Computed values

PET-MAD-S 1.6 (machine-learned potential) gives tetragonal zirconium tungsten nitride (ZrWN) in P4/nmm a lowest optical phonon frequency at Γ (imaginary shown as negative) of 58.90 1/cm.
RPBE against the same mixture gives Zr5Sb4 in P63/mcm (compare: mixture) a RPBE energy relative to the mixture of competing phases of 45 meV/atom.
r²SCAN predicts that orthorhombic intermetallic CaGaSn in Pnma has a magnetization M of 0.00 μB/atom.
r²SCAN+D3(BJ) gives trigonal calcium beryllium phosphide (CaBe<sub>2</sub>P<sub>2</sub>) in P-3m1 a theoretical bandgap of 0.99 eV.